Calculated properties

| Compound | Space group | Case | Functional | Remark | Result | experiment |
|---|---|---|---|---|---|---|
| Cu3FeO6 | Cmmm | - | r2SCAN+U | - | avg. Bader charge (Cu) 1.37 e; avg. Bader charge (Fe) 1.94 e; avg. Bader charge (O) -1.01 e | - |
| CsTlAg2Br3Cl | P1 | - | DFT-PBEsol | - | polycrystalline transverse sound velocity 0.870 km/s; θ_D from the mean sound velocity 90.26 K | - |
| TiCoAl | I4mm | - | EAM (force field) | doubtful: it relaxed to a cell whose proportions differ from the given one's by over 8%; without LO-TO splitting | ω_max(Γ) 276 cm⁻¹ | - |
| LaGaO3/KNbO3 interface, pseudomorphic on KNbO3(001) | - | - | a dielectric-dependent hybrid + SOC | - | VBO (LaGaO3 − KNbO3) -0.151 eV; theoretical energy gap of LaGaO3 5.442 eV; theoretical energy gap of KNbO3 2.889 eV | - |
| NiIn3Sn | C2/m | - | DFT (r2SCAN) | - | absorptive part of the interband relative permittivity at 3 eV 14; absorptive part of the interband relative permittivity at 5 eV 3.8 | - |
| In3(PO4)2 | I-43d | - | DFT (r2SCAN) | - | vibrational Helmholtz free energy at 50 K 79 meV atom⁻¹; vibrational Helmholtz free energy at 100 K 77 meV atom⁻¹; vibrational Helmholtz free energy at 200 K 64 meV atom⁻¹; vibrational Helmholtz free energy at 298 K 45 meV atom⁻¹; vibrational Helmholtz free energy at 600 K -47 meV atom⁻¹; vibrational Helmholtz free energy at 1000 K -221 meV atom⁻¹ | - |
| ScCrV2O6 | P1 | - | r2SCAN+U and HSE06 | - | highest thickness-shear piezoelectric coupling K² 5.6 %; largest effective e_31 of a substrate-clamped film 1.18 C/m²; max. energy harvesting FoM 10.6 GPa | - |
| LaO2 | C2/m | - | hybrid DFT (HSE06) | - | theoretical minimum direct band gap 5.492 eV | - |
| KSc3Te4 | P-3m1 | - | r2SCAN+rVV10 | - | density 4.93 g/cm3; E_hull (compound itself excluded from the hull) 3 meV atom⁻¹; cohesive energy (E_coh) 4.37 eV per atom; electronic density of states at the Fermi level N(E_F) 0.39 per eV per atom | - |
| diamond cubic silicon | - | tellurium-chlorine pair (Te_Si–Cl_i) | hybrid DFT (HSE06) | Te_Si–Cl_i(+3) is lower with its parts further apart; at or just beyond a band edge in HSE06 | (3+/+) defect level above the top of the valence band -0.08 eV; (3+/+) defect level below the bottom of the conduction band 1.22 eV | - |
| PrHg (100)/NbAs (001) stack | - | - | r2SCAN+rVV10 | - | closest atomic contact across the interface 3.08 Å | - |
| Fm-3m NaCl(100) on P63/mmc CaIn2P2(10-12) | - | - | r2SCAN+rVV10 with HSE06 band edges | - | VBO (NaCl − CaIn2P2) -4.42 eV; CBO (NaCl − CaIn2P2) 1.12 eV | - |
| Ag2GeS3 | Cmc2_1 | sulfur-on-germanium antisite defect (S_Ge), optimal growth conditions for forming the defect | r2SCAN with HSE06 band edges | further charges may be stable | defect formation energy ΔH_D,q (q = +1, E_F = E_V) 1.32 eV; defect formation energy ΔH_D,q (q = 0, E_F = E_V) 1.15 eV; defect formation energy ΔH_D,q (q = -1, E_F = E_V) 2.21 eV; defect formation energy ΔH_D,q (q = -2, E_F = E_V) 3.79 eV | - |
| CrRhIr2 | Amm2 | - | DFT (r2SCAN) | - | DOS at E_F 0.85 per eV per atom | - |
| Ba2SrSbN | P4/mmm | - | r2SCAN+rVV10 | - | percentage of solar radiation absorbed by an opaque slab 70 %; visible light transmittance of a 10 nm film 52 %; width of the photon-energy range with hyperbolic dispersion 0.00 eV; average interband dielectric loss factor ε″ over the 800–2500 nm band 1.8 | - |
| Rb2Ba3Cu2Sb2S10 | C2/m | neutral H interstitial, 38-atom cell, from the pure elements | hybrid DFT (HSE06) | doubtful: it includes the strain energy of another functional's geometry | ΔE_f 1.06 eV | - |
| ordered Ba0.5Sr0.5CaOTe | P3m1 | - | DFT-PBEsol | without LO-TO splitting | ω_max(Γ) 543 cm⁻¹ | - |
| Ta3Mn8Hg | P3m1 | - | PBEsol+DMFT | - | largest paramagnetic-state d-shell local moment at long times 0.725 Bohr magnetons; maximum instantaneous local moment of a d shell 2.113 Bohr magnetons; quasiparticle mass renormalization 1.585 | - |
| Cs2Li3I5 | C2/m | (001) surface, ending in half a plane of Li over I, from the bulk band edges | hybrid DFT (HSE06) | - | surface electron affinity (EA) 1.79 eV | - |
| ScRuIrSn | F-43m | - | DFT (r2SCAN) | - | mean Bader basin volume V_Bader of Sc 9.4 Å^3; mean Bader basin volume V_Bader of Ru 18.4 Å^3; mean Bader basin volume V_Bader of Ir 21.7 Å^3; mean Bader basin volume V_Bader of Sn 15.6 Å^3 | - |
| Pa2TlC | R-3m | - | DFT (r2SCAN) | - | net magnetic moment μ 0.00 Bohr magnetons per atom | - |
| Th2Mn3Si | R-3m | - | DFT (r2SCAN) | - | E_form -0.20 eV per atom | - |
| scandium monocarbide | Pnma | - | DFT (r2SCAN) | - | density 3.81 g/cm3; E_hull (compound itself excluded from the hull) 8 meV atom⁻¹; cohesive energy (E_coh) 6.41 eV per atom; electronic density of states at the Fermi level N(E_F) 0.27 per eV per atom | ScC (Fm-3m): density = 3.59 g/cm³ |
| Y4CuGa | C2/c | - | DFT (r2SCAN) | - | volume magnetization μ_0M 0.094 T; spin polarization at the Fermi level 26 % | - |
| antiperovskite K3OI | - | iodine vacancy (V_I) | r2SCAN+rVV10 with HSE06 band edges | - | zero-phonon transition energy for electron capture by the q = +1 defect 1.32 eV; Franck–Condon shift for electron capture at charge +1 0.66 eV; average phonon energy for electron capture in charge state +1 25 meV; lower-bound estimate of the Huang–Rhys parameter S for electron trapping in charge state +1 26.2; classical CC-diagram barrier to nonradiative electron trapping by a defect of charge +1 0.17 eV; peak emission energy E_em for electron capture at charge +1 (if radiative) 0.66 eV | - |
| MgMnF5 | C2/c | - | r2SCAN+U | - | density 3.41 g/cm3; E_hull (compound itself excluded from the hull) 98 meV atom⁻¹ | - |
| C18H18AuN6NaO2S6 | P-1 | - | r2SCAN+rVV10 | - | convex hull distance ΔE_hull 202 meV atom⁻¹; cohesive energy (E_coh) 4.72 eV per atom; density 2.07 g/cm3; spin-orbit-corrected formation energy per atom -0.126 eV per atom | - |
| Na4CdAs2 | R-3m | under biaxial strain of +1.2% in the (0001) plane | hybrid DFT (HSE06) | - | length of lattice vector a 5.198 Å; c-axis length 26.28 Å; density 2.870 g/cm3; nearest-neighbor distance averaged over all atoms 2.786 Å; minimum distance from As to its nearest neighbors 2.491 Å; distance from As to its farthest first-shell neighbor 2.491 Å | - |
| RbNp(SO4)2 | P2_1/c | - | r2SCAN+U | - | magnitude of the Np spin magnetic moment with spin-orbit coupling 3.43 Bohr magnetons; net μ_spin (SOC) 3.89 μB per formula unit | - |
| Na3Tl3CrO8 | R-3m | - | DFT (r2SCAN) | - | NN Cr–O separation 1.95 Å; NN Tl–O separation 2.26 Å; NN Na–O separation 2.41 Å | - |
| Ba3NiGe2O8 | P-3m1 | - | r2SCAN+U | - | theoretical min. direct gap 3.99 eV | - |
| Ba2AgCuTe2F2 | P-4m2 | - | r2SCAN shifted to the HSE06 gap | - | n_o(589 nm) 2.69; n_c(589 nm) 2.50 | - |